Simulation summary

Formula, Symmetry, Case, Method, Theoretical band gap E_g [eV]
BaLa₄Al₅, P4/mmm, -, r2SCAN, 0.00
(101) WFe₅Al₄ surface, P4/mmm, 11.3 Å thick layer, PBEsol, 0.00